Computed values

When Ca₂NiCuSn₄ (Amm2, #38) is calculated with r2SCAN+rVV10, the mean density of states in a window of roughly ±0.2 eV centred on EF is 0.349 states/eV per atom.
We ran r2SCAN+D3(BJ)-ATM on InB₃Sb₂As₂ (Amm2, #38) (-4.5% biaxial strain in the (001) plane, other dimensions held) and found that its mean density of states in a window of roughly ±0.2 eV centred on EF is 0.175 states/eV per atom, its strain energy is 52.42 meV per atom and its mean in-plane stress σ∥ (positive = tensile) is -10.76 GPa.